DFT results

* tetragonal PdSe (110) with a rutile IrO2 (101) overlayer: r2SCAN+rVV10 shortest nearest-neighbor distance across the interface 2.45 Å, interface dipole potential -0.02 eV
* cubic MgS (100) with a CsCl-type NdZn (100) overlayer: r2SCAN+rVV10 shortest nearest-neighbor distance across the interface 2.83 Å, interface dipole potential 0.0265 eV
* tetragonal Bi2O2Te (112) with a TaN (10-10) [P-6m2] overlayer: r2SCAN+rVV10 shortest nearest-neighbor distance across the interface 2.77 Å, interface dipole potential 0.91 eV
* I41md NbP(001) on Fm-3m PbSe(100): r2SCAN+rVV10 shortest nearest-neighbor distance across the interface 2.54 Å
* Ima2 Sr2In2O5(100) on Pbam PbZrO3(001): r2SCAN+rVV10 shortest nearest-neighbor distance across the interface 1.95 Å
* P3221 SiO2(01-11) on R-3m NaHF2(01-12): r2SCAN+rVV10 shortest nearest-neighbor distance across the interface 1.05 Å
* tetragonal ZnGeAs2 (100) with a C49 ZrSi2 (010) overlayer: r2SCAN+rVV10 shortest nearest-neighbor distance across the interface 2.33 Å
* rock-salt MgO (100) with a fcc Pt (100) overlayer, fit 2: r2SCAN+rVV10 shortest nearest-neighbor distance across the interface 2.21 Å, interface dipole potential 2.00 eV
* orthorhombic Zn2SnO4 (100) [spinel (110)] with a hexagonal Ti5Si3 (10-10) overlayer: r2SCAN+rVV10 shortest nearest-neighbor distance across the interface 1.89 Å, interface dipole potential -0.371 eV
* P63/mmc La(0001) on Cc Cu2SiSe3(010): r2SCAN+rVV10 shortest nearest-neighbor distance across the interface 2.82 Å, interface dipole potential -0.918 eV
* cubic C (100) with a L12 HfIr3 (100) overlayer: r2SCAN+rVV10 shortest nearest-neighbor distance across the interface 2.11 Å
* orthorhombic BaTiO3 (100) with a cubic LaSe (100) overlayer: r2SCAN+rVV10 shortest nearest-neighbor distance across the interface 2.45 Å, interface dipole potential -1.90 eV
* rhombohedral KDyS2 (10-14) with a SiO2 (100) [P41212] overlayer: r2SCAN+rVV10 shortest nearest-neighbor distance across the interface 2.11 Å
* cubic AlP (100) with a cubic BP (110) overlayer, fit 2: r2SCAN+rVV10 shortest nearest-neighbor distance across the interface 1.96 Å, interface dipole potential -0.767 eV
* Fm-3m NaCl(100) on Fd-3m Si(100), fit 2: r2SCAN+rVV10 shortest nearest-neighbor distance across the interface 2.28 Å, interface dipole potential -1.33 eV
* ferroelectric orthorhombic HfO2 (100) with a body-centered tetragonal In (001) overlayer: r2SCAN+rVV10 shortest nearest-neighbor distance across the interface 2.41 Å, interface dipole potential -0.35 eV
* Pmc21 AlGaN2(010) [wurtzite (10-10)] on Cmcm CaPtO3(001): r2SCAN+rVV10 shortest nearest-neighbor distance across the interface 1.89 Å
* hexagonal Li3As (0001) with an orthorhombic Cu3Sn (021) overlayer: r2SCAN+rVV10 shortest nearest-neighbor distance across the interface 2.30 Å, interface dipole potential 1.90 eV
* cubic BaF2 (110) with a cubic Y3Al5O12 (110) overlayer: r2SCAN+rVV10 shortest nearest-neighbor distance across the interface 1.78 Å
* trigonal CuScS2 (11-20) with a cubic LaSn3 (111) overlayer: r2SCAN+rVV10 shortest nearest-neighbor distance across the interface 2.63 Å, interface dipole potential -0.55 eV
* P63/mmc Cr2AlC(0001) on P63/m Si3N4(0001): r2SCAN+rVV10 shortest nearest-neighbor distance across the interface 2.04 Å, interface dipole potential -0.29 eV
* Fm-3m Al(111) on R-3 La4Ti3O12(0001): r2SCAN+rVV10 shortest nearest-neighbor distance across the interface 1.91 Å, interface dipole potential 2.05 eV
* hexagonal Si3N4 (0001) with a fluorite-type NiSi2 (111) overlayer: r2SCAN+rVV10 shortest nearest-neighbor distance across the interface 1.78 Å, interface dipole potential 0.52 eV
* R-3m PtCoO2(01-12) on P63mc GaN(0001)B, fit 2: r2SCAN+rVV10 shortest nearest-neighbor distance across the interface 1.93 Å, interface dipole potential -1.27 eV